DFT results

When Sc5PtAu2 (Pbam) is calculated with DFT-r2SCAN, the absorptive part of the interband relative permittivity at 3 eV is 10 and the absorptive part of the interband relative permittivity at 5 eV is 7.9.